Simulation summary

MnGa6 (space group P21/m); DFT (r2SCAN); E_above_hull: 104 meV per atom; cohesive energy (E_coh): 2.89 eV atom⁻¹; electronic density of states at the Fermi level N(EF): 0.38 per eV per atom; unenhanced Sommerfeld coefficient γ: 6.23 mJ/(mol K²); density: 6.41 g/cc
ScPt4Zn3 (space group I4/mmm); DFT (r2SCAN); E_above_hull: 0.0 meV per atom; cohesive energy (E_coh): 4.75 eV atom⁻¹; electronic density of states at the Fermi level N(EF): 0.24 per eV per atom; unenhanced Sommerfeld coefficient γ: 4.48 mJ/(mol K²); density: 14.26 g/cc; formation energy with SOC: -0.822 eV atom⁻¹
VMo2(001) surface (space group C2/m, #12), 4.4 Å thick film; PBEsol+DMFT; electronic specific-heat coefficient γ: 13.695 mJ/(mol K²)
amorphous cobalt-tantalum-zirconium-boron (84 at.% Co, 4 at.% Ta, 4 at.% Zr and 8 at.% B); DFT (r2SCAN) (remark: a learned potential made the glass); vibrational entropy (300 K): 3.44 k_B per atom; energy of zero-point motion: 40.3 meV per atom
Zr3Zn3N (space group Fd-3m); DFT (r2SCAN); vibrational entropy at 50 K: 14.7 J/(mol K); vibrational entropy at 100 K: 63.0 J/(mol K); vibrational entropy at 200 K: 149.1 J/(mol K); vibrational entropy at 298 K: 209.3 J/(mol K); vibrational entropy at 600 K: 324.8 J/(mol K); vibrational entropy at 1000 K: 413.0 J/(mol K)
Sc2Zn2Ga3 (space group Cmcm, #63); DFT (r2SCAN); E_above_hull: 39 meV per atom; cohesive energy (E_coh): 3.30 eV atom⁻¹; electronic density of states at the Fermi level N(EF): 0.31 per eV per atom; unenhanced Sommerfeld coefficient γ: 5.11 mJ/(mol K²); density: 5.84 g/cc
ScHfZrCu (space group P4mm); DFT (r2SCAN); E_above_hull: 51 meV per atom; cohesive energy (E_coh): 5.09 eV atom⁻¹; electronic density of states at the Fermi level N(EF): 1.00 per eV per atom; unenhanced Sommerfeld coefficient γ: 9.40 mJ/(mol K²); density: 7.74 g/cc; formation energy with SOC: -0.097 eV atom⁻¹
WTe3 (space group P21/c, #14); r²SCAN+rVV10; E_above_hull: 79 meV per atom; cohesive energy (E_coh): 3.98 eV atom⁻¹; electronic density of states at the Fermi level N(EF): 0.26 per eV per atom; unenhanced Sommerfeld coefficient γ: 2.48 mJ/(mol K²); density: 8.46 g/cc; formation energy with SOC: 0.006 eV atom⁻¹
Y4Te2SeS4 (space group C2/m, #12); r²SCAN+rVV10; constant-volume heat capacity at 50 K: 87 J/(mol K); constant-volume heat capacity at 100 K: 173 J/(mol K); constant-volume heat capacity at 200 K: 238 J/(mol K); constant-volume heat capacity at 298 K: 256 J/(mol K); constant-volume heat capacity at 600 K: 270 J/(mol K); constant-volume heat capacity at 1000 K: 273 J/(mol K)
Co4NiVS8 (space group R3m, #160); PBEsol+DMFT; electronic specific-heat coefficient γ: 39.03 mJ/(mol K²)
Sc5ZrN6 (space group C2/m, #12); DFT (r2SCAN); E_above_hull: 0.0 meV per atom; cohesive energy (E_coh): 6.73 eV atom⁻¹; electronic density of states at the Fermi level N(EF): 0.13 per eV per atom; unenhanced Sommerfeld coefficient γ: 3.6 mJ/(mol K²); density: 4.83 g/cc
FeP2O7 (space group P21/m, #11); r²SCAN+U; vibrational entropy at 50 K: 15 J/(mol K); vibrational entropy at 100 K: 50 J/(mol K); vibrational entropy at 200 K: 122 J/(mol K); vibrational entropy at 298 K: 182 J/(mol K); vibrational entropy at 600 K: 318 J/(mol K); vibrational entropy at 1000 K: 434 J/(mol K)
Sr6Cr9O2S22 (space group R-3, #148); DFT (r2SCAN); vibrational entropy at 50 K: 125 J/(mol K); vibrational entropy at 100 K: 378 J/(mol K); vibrational entropy at 200 K: 831 J/(mol K); vibrational entropy at 298 K: 1162 J/(mol K); vibrational entropy at 600 K: 1802 J/(mol K); vibrational entropy at 1000 K: 2289 J/(mol K)
NiCr11S16 (space group C2/m, #12); DFT (r2SCAN); E_above_hull: 14 meV per atom; cohesive energy (E_coh): 4.21 eV atom⁻¹; electronic density of states at the Fermi level N(EF): 0.22 per eV per atom; unenhanced Sommerfeld coefficient γ: 14.3 mJ/(mol K²); density: 4.08 g/cc
Sc4BiPSe2 (space group P2/m, #10); DFT (r2SCAN); E_above_hull: 83 meV per atom; cohesive energy (E_coh): 4.88 eV atom⁻¹; electronic density of states at the Fermi level N(EF): 0.47 per eV per atom; unenhanced Sommerfeld coefficient γ: 8.88 mJ/(mol K²); density: 5.53 g/cc; formation energy with SOC: -1.516 eV atom⁻¹
Zr4RhCd (space group P4/mmm, #123); DFT (r2SCAN); E_above_hull: 0.0 meV per atom; cohesive energy (E_coh): 5.24 eV atom⁻¹; electronic density of states at the Fermi level N(EF): 0.69 per eV per atom; unenhanced Sommerfeld coefficient γ: 9.72 mJ/(mol K²); density: 7.66 g/cc
HfInBi2 (space group R-3m, #166); r²SCAN+rVV10; E_above_hull: 145 meV per atom; cohesive energy (E_coh): 3.65 eV atom⁻¹; electronic density of states at the Fermi level N(EF): 0.35 per eV per atom; unenhanced Sommerfeld coefficient γ: 3.28 mJ/(mol K²); density: 10.46 g/cc; formation energy with SOC: -0.029 eV atom⁻¹
Yb2CuGe6 (space group Amm2, #38); DFT (r2SCAN); E_above_hull: 68 meV per atom; cohesive energy (E_coh): 3.83 eV atom⁻¹; electronic density of states at the Fermi level N(EF): 0.58 per eV per atom; unenhanced Sommerfeld coefficient γ: 12.33 mJ/(mol K²); density: 8.03 g/cc; formation energy with SOC: -0.367 eV atom⁻¹
Au5As (space group Amm2, #38); DFT (r2SCAN); E_above_hull: 147 meV per atom; cohesive energy (E_coh): 3.20 eV atom⁻¹; electronic density of states at the Fermi level N(EF): 0.25 per eV per atom; unenhanced Sommerfeld coefficient γ: 3.60 mJ/(mol K²); density: 16.44 g/cc; formation energy with SOC: 0.140 eV atom⁻¹
TaVSb4 (space group Cm); DFT (r2SCAN); E_above_hull: 52 meV per atom; cohesive energy (E_coh): 3.94 eV atom⁻¹; electronic density of states at the Fermi level N(EF): 0.15 per eV per atom; unenhanced Sommerfeld coefficient γ: 2.16 mJ/(mol K²); density: 9.11 g/cc; formation energy with SOC: -0.132 eV atom⁻¹
Ta3SnC2 (space group P63/mmc, #194); DFT (r2SCAN); E_above_hull: 120 meV per atom; cohesive energy (E_coh): 7.53 eV atom⁻¹; electronic density of states at the Fermi level N(EF): 0.36 per eV per atom; unenhanced Sommerfeld coefficient γ: 5.10 mJ/(mol K²); density: 13.54 g/cc; formation energy with SOC: -0.468 eV atom⁻¹
TiCoCu4 (space group F-43m), on the lattice of ZrCoCu4; PBEsol+DMFT; electronic specific-heat coefficient γ: 26.694 mJ/(mol K²)
BiPt4Te8 (space group R-3m); r²SCAN+rVV10; E_above_hull: 128 meV per atom; cohesive energy (E_coh): 3.90 eV atom⁻¹; electronic density of states at the Fermi level N(EF): 0.36 per eV per atom; unenhanced Sommerfeld coefficient γ: 11.2 mJ/(mol K²); density: 8.56 g/cc; formation energy with SOC: -0.257 eV atom⁻¹
CaMg5S6 (space group C2/m, #12); DFT (r2SCAN); constant-volume heat capacity at 50 K: 38 J/(mol K); constant-volume heat capacity at 100 K: 143 J/(mol K); constant-volume heat capacity at 200 K: 241 J/(mol K); constant-volume heat capacity at 298 K: 271 J/(mol K); constant-volume heat capacity at 600 K: 292 J/(mol K); constant-volume heat capacity at 1000 K: 296 J/(mol K)
amorphous Al22.2Si14.8O63; r²SCAN+rVV10 (remark: a learned potential made the glass); vibrational entropy (300 K): 1.62 k_B per atom; energy of zero-point motion: 97.0 meV per atom
ErIr2Si2 (space group I4/mmm, #139); DFT (r2SCAN) (remark: 4f levels left out); E_above_hull: 0.0 meV per atom; electronic density of states at the Fermi level N(EF): 0.35 per eV per atom; unenhanced Sommerfeld coefficient γ: 4.10 mJ/(mol K²); density: 12.49 g/cc; formation energy with SOC: -1.157 eV atom⁻¹
HfFe2P2 (space group P-3m1, #164); DFT (r2SCAN); E_above_hull: 58 meV per atom; cohesive energy (E_coh): 5.22 eV atom⁻¹; electronic density of states at the Fermi level N(EF): 0.56 per eV per atom; unenhanced Sommerfeld coefficient γ: 6.65 mJ/(mol K²); density: 8.09 g/cc; formation energy with SOC: -0.727 eV atom⁻¹
AgCu3F6 (space group C2/m); DFT (r2SCAN); vibrational entropy at 50 K: 38 J/(mol K); vibrational entropy at 100 K: 107 J/(mol K); vibrational entropy at 200 K: 225 J/(mol K); vibrational entropy at 298 K: 310 J/(mol K); vibrational entropy at 600 K: 475 J/(mol K); vibrational entropy at 1000 K: 600 J/(mol K)
Gd6WO12 (space group R-3); DFT (r2SCAN); constant-volume heat capacity at 50 K: 76 J/(mol K); constant-volume heat capacity at 100 K: 179 J/(mol K); constant-volume heat capacity at 200 K: 315 J/(mol K); constant-volume heat capacity at 298 K: 382 J/(mol K); constant-volume heat capacity at 600 K: 446 J/(mol K); constant-volume heat capacity at 1000 K: 464 J/(mol K)
SrPtSbO6 (space group P312, #149); DFT (r2SCAN); E_above_hull: 51 meV per atom; cohesive energy (E_coh): 4.60 eV atom⁻¹; electronic density of states at the Fermi level N(EF): 0.56 per eV per atom; unenhanced Sommerfeld coefficient γ: 11.79 mJ/(mol K²); density: 6.42 g/cc; formation energy with SOC: -1.607 eV atom⁻¹
V5Cr4Mn (space group P4/mmm, #123); DFT (r2SCAN); E_above_hull: 21 meV per atom; cohesive energy (E_coh): 4.08 eV atom⁻¹; electronic density of states at the Fermi level N(EF): 0.81 per eV per atom; unenhanced Sommerfeld coefficient γ: 19.0 mJ/(mol K²); density: 6.75 g/cc
Dy12Mn5C15 (space group P-62m); DFT (r2SCAN); E_above_hull: 0.0 meV per atom; electronic density of states at the Fermi level N(EF): 0.32 per eV per atom; unenhanced Sommerfeld coefficient γ: 24.0 mJ/(mol K²); density: 8.35 g/cc; total magnetization excluding 4f moments: 2.5 μB per formula unit